First-principles data

Q: What does DFT (PBEsol) give for Ti4MnSe8 in C2/m?
A: The unit cell volume (26 atoms) is 506.6 Å³ and the volume per atom is 19.48 Å³.

Q: What does optB86b-vdW give for ZnSe in P4/nmm?
A: The unit cell volume (4 atoms) is 89.36 Å³.

Task: estimate the DFT (PBEsol) result for CoNbSi in Pnma, #62.
Answer: unit cell volume 156.4 Å³ and number of formula units Z 4

Q: What does r2SCAN meta-GGA give for Ba3S7SiSn in P63, #173?
A: The unit cell volume is 727.4 Å³, the number of formula units Z is 2 and the volume per atom is 30.31 Å³.

Q: What does DFT (PBEsol) give for BiI6InK2 in Fm-3m, #225?
A: The unit cell volume (40 atoms) is 1876 Å³ and the volume per atom is 46.91 Å³.

Task: estimate the r2SCAN meta-GGA result for MgCdZnS3 in P63mc.
Answer: unit cell volume 269.8 Å³ and number of formula units Z 2

Task: estimate the r2SCAN meta-GGA result for La5FeZn2 in Pbam.
Answer: unit cell volume (Z = 2) 457.0 Å³

Task: estimate the DFT-LDA result for CHf3N3Zr in P4/mmm, #123.
Answer: unit cell volume 91.82 Å³, number of formula units Z 1 and volume per atom 11.48 Å³

Q: What does PET-OMAD-S (machine-learned potential) give for InMg2Y3 in P-3m1, #164?
A: The unit cell volume (6 atoms) is 156.2 Å³ and the volume per atom is 26.03 Å³.

Task: estimate the r2SCAN meta-GGA result for C2FeLu2Ru in Pmmm, #47.
Answer: unit cell volume (Z = 1) 90.48 Å³ and volume per atom 15.08 Å³

Q: What does vdW-DF-cx give for FOSb in P21/c, #14?
A: The unit cell volume (Z = 4) is 196.0 Å³.

Q: What does r2SCAN meta-GGA give for B2CPt2Y in I4/mmm, #139?
A: The unit cell volume (Z = 2) is 154.2 Å³.

Task: estimate the BEEF-vdW result for MgCd5S6 in Cm.
Answer: unit cell volume 623.8 Å³ and number of formula units Z 2

Q: What does GAM give for Ta7Zr in P4/mmm, #123?
A: The unit cell volume (8 atoms) is 151.1 Å³ and the volume per atom is 18.88 Å³.

Task: estimate the r2SCAN meta-GGA result for O5Ta2Zn in Pmmm, #47.
Answer: unit cell volume (Z = 1) 113.9 Å³ and volume per atom 14.24 Å³

Task: estimate the DFT (PBEsol) result for MoN8Sc4W in F222, #22.
Answer: unit cell volume (56 atoms) 707.0 Å³

Q: What does SevenNet-l3i5+D3(BJ) (machine-learned potential) give for CuAlTiSe4 in I-4?
A: The unit cell volume is 322.6 Å³, the number of atoms in the cell is 14 and the volume per atom is 23.04 Å³.

Q: What does PBE+D3(BJ) give for cubic Cl3CsPb?
A: The unit cell volume is 185.3 Å³ and the number of formula units Z is 1.

Q: What does DFT (PBEsol) give for Au5Cl4F in I4/mmm, #139?
A: The unit cell volume (20 atoms) is 548.0 Å³.

Q: What does DFT (PBEsol) give for Pb3Ti2SnO9 in P4mm?
A: The unit cell volume is 194.8 Å³ and the number of formula units Z is 1.

Task: estimate the LAK result for zinc-blende HfC in F-43m.
Answer: unit cell volume 129.2 Å³, number of formula units Z 4 and volume per atom 16.15 Å³

Q: What does GAM give for AgCa3In2 in P4/mmm, #123?
A: The unit cell volume is 175.7 Å³ and the number of atoms in the cell is 6.

Q: What does r2SCANh give for Ca6GeO8 in Fm-3m, #225?
A: The unit cell volume (60 atoms) is 826.2 Å³.

Q: What does r2SCAN+U+rVV10 give for Ca2Mn(PO4)2·2H2O in P-1?
A: The unit cell volume is 190.0 Å³ and the number of formula units Z is 1.

Task: estimate the DFT (PBEsol) result for O5TaV in P21/m, #11.
Answer: unit cell volume (Z = 2) 178.2 Å³

Q: What does r2SCAN+rVV10 give for IrO6RuTe in P21, #4?
A: The unit cell volume (72 atoms) is 877.7 Å³.

Q: What does PET-OMat-S (machine-learned potential) give for CrO12TeW2 in Imm2, #44?
A: The unit cell volume is 445.7 Å³, the number of atoms in the cell is 32 and the volume per atom is 13.93 Å³.

Task: estimate the r2SCAN meta-GGA result for O6PbSr2Ti in P4mm, #99.
Answer: unit cell volume 137.9 Å³ and number of atoms in the cell 10

Q: What does DFT (PBEsol) give for pyrite-type RhS2?
A: The unit cell volume is 181.7 Å³ and the number of atoms in the cell is 12.

Task: estimate the MACE-MPA-0 (machine-learned potential) result for S2SeZn3 in Cm, #8.
Answer: unit cell volume (24 atoms) 513.9 Å³

Task: estimate the DFT-LDA result for Se in P3121, #152.
Answer: unit cell volume 68.60 Å³ and number of atoms in the cell 3

Task: estimate the r2SCAN meta-GGA result for IrLa2O6 in P212121, #19.
Answer: unit cell volume (Z = 4) 532.8 Å³ and volume per atom 14.80 Å³